We ran GGA-PBEsol on cubic HfO2 (space group Fm-3m) (remark: doubtful: it includes the strain energy of another functional's geometry) and found that its energy relative to the Pca21 phase is 40.34 meV atom⁻¹. When LaCuBi2 (space group I4/mmm) is calculated with r2SCAN+rVV10, from the Fermi surface, the mean plasma energy ħω_p is 4.60 eV. When tetragonal Al3As2Sb (space group I-4m2) is calculated with LDA, the directionally averaged hole effective mass (harmonic mean) is 0.213 m_0, the VRH shear modulus G is 36.65 GPa, the E_VRH is 93.30 GPa, the elastic modulus C11 is 125.3 GPa and the elastic modulus C12 is 29.13 GPa. When rock salt magnesium sulphide is calculated with GGA-PBE, the electron effective mass m* is 0.35 m_0.